Within r²SCAN, Cu₃O₄ (Ibam) (remark: metallic, and in good metals electrons carry most of the heat) is found to have a bulk over shear modulus of 1.91, a longitudinal sound speed of 5.20 km/s, a transverse sound speed of 2.89 km/s, a mean sound speed of 3.22 km/s, a Debye temperature of 435 K and a minimum lattice thermal conductivity of 1.3 W/(m K). CrMoO₄ (Cmmm) was studied in r2SCAN+U (remark: has imaginary modes; may be too low, without LO-TO splitting), where its highest phonon frequency equals 801 cm-1. Within r2SCAN with spin–orbit coupling, Ba₂LaCr₂TaO₈ (P4/mmm) is found to have an orbital moments (spins along c, Cr) of -0.026 μB. Sc₄SiCSb (Cmcm) was studied in r²SCAN, where its bulk modulus equals 92 GPa. Within r²SCAN, CuPtPS₂ (Cmc2₁) (remark: may be too low, without LO-TO splitting) is found to have a highest phonon frequency of 489 cm-1. C at the B position in Hf₄In₂BN (P3̄m1) (sublattice concentration 1/4) was studied in HSEsol, where its density of states within about 0.4 eV of the Fermi level equals 0.272 states/eV per atom. Within r2SCAN with spin–orbit coupling, Ba₃ThSe₇ (Imm2) is found to have a valence spin splitting of 71 meV, a conduction spin splitting of 0.00 meV and a conduction spin splitting coefficient α of 0.06 eV Å. Ba₃AlO₄F (Pnma) was studied in r²SCAN, where its electron mass (along c) equals 0.81 m_e, its electron mass (along b) equals 0.96 m_e and its electron mass (along a) equals 1.1 m_e.